Computed values

Within r²SCANh, CuBe2AlSe4 [#82] is found to have a unit cell volume of 307.5 Å³, a number of formula units Z of 2 and a volume per atom of 19.22 Å³. Within PET-OMat-S (machine-learned potential), Pb5SSe4 [#87] is found to have a unit cell volume of 588.7 Å³, a number of formula units Z of 2 and a volume per atom of 29.43 Å³. Within PBE, AuAlCr4S8 [F-43m] is found to have a conventional cell volume (Z = 4) of 1027 Å³. Within HSE06, NbAg [P4/nmm] is found to have a volume of the unit cell of 70.69 Å³ and a number of atoms in the cell of 4. ScGaSb2 [P3m1] was studied in PET-OMAD-S+D3(BJ) (machine-learned potential), where its unit cell volume equals 241.5 Å³ and its number of formula units Z equals 2. Within PBE, Sc2BiAlO6 [R3] is found to have a unit cell volume (hexagonal axes, 30 atoms) of 367.1 Å³ and a volume per atom of 12.24 Å³. TlYbZnCl7 [#2] was studied in r2SCAN, where its unit cell volume (40 atoms) equals 1152 Å³ and its volume per atom equals 28.81 Å³. NaAg2LaCl6 [#148] was studied in r²SCAN+rVV10, where its conventional cell volume (hexagonal axes) equals 787.8 Å³, its number of formula units Z equals 3 and its volume per atom equals 26.26 Å³. Ti2TaVSi4 [#25] was studied in PBE, where its unit-cell volume equals 116.8 Å³ and its number of formula units Z equals 1. Within r2SCAN, VPt4Pd2 [#12] is found to have a volume of the unit cell of 206.6 Å³, a number of formula units Z of 2 and a volume per atom of 14.75 Å³. Within r2SCAN, KGaAs [P-6m2] is found to have a unit cell volume (Z = 1) of 85.11 Å³. rock-salt chromium(III) nitride was studied in r²SCAN0, where its unit-cell volume (8 atoms) equals 71.28 Å³. Within PBE, Mg2CuO3 [#71] is found to have a conventional cell volume (Z = 2) of 127.5 Å³ and a volume per atom of 10.63 Å³. Na4AgBr5 [#166] was studied in r²SCAN+rVV10, where its unit-cell volume (hexagonal axes) equals 756.3 Å³ and its number of formula units Z equals 3. Within r²SCAN+rVV10, Hg2TcO4 [I-42m] is found to have a cell volume V of 229.2 Å³, a number of atoms in the cell of 14 and a volume per atom of 16.37 Å³. Within r2SCAN, NaCo3CrS5 [#160] is found to have a cell volume V (hexagonal axes, Z = 3) of 538.5 Å³. Within MACE-MPA-0 (machine-learned potential), Nb4B2PtSe [#187] is found to have a unit-cell volume (8 atoms) of 120.4 Å³ and a volume per atom of 15.05 Å³. Within r²SCAN+rVV10, beta-tricadmium tellurate is found to have a conventional cell volume (hexagonal axes) of 803.4 Å³, a number of atoms in the cell of 60 and a volume per atom of 13.39 Å³. HgPb3S3Se [#160] was studied in HISS, where its cell volume (hexagonal axes) equals 609.0 Å³ and its number of atoms in the cell equals 24. Within PBEsol, Co2FeAl [#225] is found to have a cell volume (Z = 4) of 179.6 Å³. Within LDA, Hf2RhNiCu2Al2 [#115] is found to have a unit cell volume (Z = 1) of 112.8 Å³ and a volume per atom of 14.10 Å³. Within r2SCAN, NaSbBr2F2 [#2] is found to have a unit cell volume of 272.8 Å³ and a number of formula units Z of 2. Within PBE+U, Pb2CoGe2O7 [#113] is found to have a unit cell volume (Z = 2) of 380.9 Å³. Within r²SCAN+rVV10, Cs2HfSb2 [#72] is found to have a volume of the conventional unit cell of 918.0 Å³ and a number of atoms in the cell of 20.